| formula | symmetry | system | method | remark | formation energy [eV] |
|---|---|---|---|---|---|
| CaLaAsSe | R3m, No. 160 | La_Ca⁰ defect, supercell size: 28 atoms, reference: pure elements | PBEsol | - | -0.47 |
| AlBiO4 | Cmmm | neutral Al vacancy, 24-atom cell, from the pure elements | PBEsol+D3(BJ) | doubtful: it includes the strain energy of another functional's geometry | 12.89 |